| crystal | symmetry | system | method | remark | result | lab value |
|---|---|---|---|---|---|---|
| rock-salt SrSe | Fm-3m | no spin | r2SCAN meta-GGA | - | ΔEf -2.38 eV/atom | SrSe (Fm-3m): formation enthalpy = -385.8 kJ/mol (298 K) |
| a-SiO2/largely crystalline HfO2 stack with a dipole layer of TmO_x | - | - | r2SCAN meta-GGA | a learned potential made the glass | threshold-voltage change (ΔVTH) -0.266 V; change in thickness on adding the layer 2.540 Å; energy per cation relative to the crystalline oxide 0.171 eV | - |